Simulation summary

| formula | functional | remark | insulator density [g/cm³] | insulator's optical permittivity |
|---|---|---|---|---|
| film of amorphous Mg0.8Hf0.2O1.2 on GaN | DFT (r2SCAN) | a learned potential made the glass | 4.739 | 3.189 |
| amorphous Y0.8Si0.2O1.6 on 4H-SiC | DFT (r2SCAN) | a learned potential made the glass | 4.620 | 3.504 |
| film of amorphous Y2O3 on InGaAs2 | DFT (r2SCAN) | a learned potential made the glass; this method failed its lab check | 4.997 | 3.810 |
| film of amorphous Al0.5Zr0.5O1.07N0.46 on GaN | DFT (r2SCAN) | a learned potential made the glass | 4.339 | 4.420 |
| film of amorphous B0.8Ta0.2O1.7 on GaN | DFT (r2SCAN) | a learned potential made the glass | 3.097 | 2.491 |
| film of amorphous Dy0.7Mg0.3O1.35 on GaN | DFT (r2SCAN) | a learned potential made the glass | 7.067 | 3.614 |
| film of amorphous Ga0.5Si0.5O1.07N0.46 on InSb | DFT (r2SCAN) | a learned potential made the glass; this method failed its lab check | 3.483 | 3.015 |
| film of amorphous Ta0.8Si0.2O2.4 on Ga2AsSb | DFT (r2SCAN) | a learned potential made the glass; this method failed its lab check | 5.879 | 3.492 |